We ran HSE on CdIn2S4 (space group Fd-3m) and found that its unit cell volume (Z = 8) is 1298 Å³.
When B4 Be1 Na1 (space group Cmcm, No. 63) is calculated with rev-vdW-DF2, the unit cell volume is 227.5 Å³ and the number of formula units Z is 4.
When Pb2AlTaO6 (space group P4/mmm) is calculated with GGA-PBEsol, the unit cell volume is 121.7 Å³ and the number of atoms in the cell is 10.
We ran PET-OMat-S (machine-learned potential) on Ag1 Au2 Ta3 Zn6 (space group Cmmm, No. 65) and found that its unit cell volume is 387.5 Å³ and its number of atoms in the cell is 24.
We ran rev-vdW-DF2 on Sn2OF2 (space group C2/m) and found that its unit cell volume is 373.4 Å³, its number of formula units Z is 4 and its volume per atom is 18.67 Å³.
We ran LDA on Ge2 Np1 Ru2 (space group I4/mmm, No. 139) and found that its unit cell volume is 167.6 Å³ and its number of formula units Z is 2.
When cubic strontium chloride is calculated with PET-OMat-S (machine-learned potential), the unit cell volume (Z = 4) is 349.7 Å³.
We ran PET-MAD-S 1.6 (machine-learned potential) on W18O49 (space group P2/m) and found that its unit cell volume (Z = 1) is 880.1 Å³.